First-principles data

We ran r²SCANh on orthorhombic lithium copper selenide (Li5CuSe3) in #44 and found that its ΔHf is -1.24 eV atom⁻¹.
When rock salt ScSe in #225 is calculated with r²SCAN+rVV10, the ΔHf is -1.83 eV atom⁻¹.
When trigonal intermetallic BeAl2Rh3 in #164 is calculated with LAK (remark: doubtful: it includes the strain energy of another functional's geometry), the ΔHf is -0.96 eV atom⁻¹.
When tetragonal intermetallic TaRuRhTi in #99 is calculated with PET-OMat-S (machine-learned potential), the ΔHf is -0.56 eV atom⁻¹.
When cubic intermetallic AgAu2Zn in #225 is calculated with DFT-r2SCAN, the ΔHf is -0.11 eV atom⁻¹.
We ran DFT-r2SCAN on rhombohedral Pb3(AsO4)2 in #166 and found that its ΔHf is -1.43 eV atom⁻¹. Experimentally, Pb3(AsO4)2 (P21/c) has a formation enthalpy of -1.4193 eV/atom (298 K).
When orthorhombic AgBiSBr2 in #63 is calculated with optB86b-vdW, the ΔHf is -0.49 eV atom⁻¹.
We ran DFT-r2SCAN on monoclinic thallium gold telluride (TlAuTe2) in #10 and found that its ΔHf is -0.17 eV atom⁻¹.
We ran r²SCAN+rVV10 on tetragonal ordered Cs0.5Na0.5H in #129 and found that its ΔHf is -0.30 eV atom⁻¹.
When ThCo2Be2 in I4/mmm is calculated with DFT-r2SCAN, the ΔHf is -0.15 eV atom⁻¹.
When IrGe2 in Fm-3m is calculated with DFT-r2SCAN, the ΔHf is -0.21 eV atom⁻¹.
When cubic BaSrHfZrO6 in #216 is calculated with DFT-HSE06, the ΔHf is -3.41 eV atom⁻¹.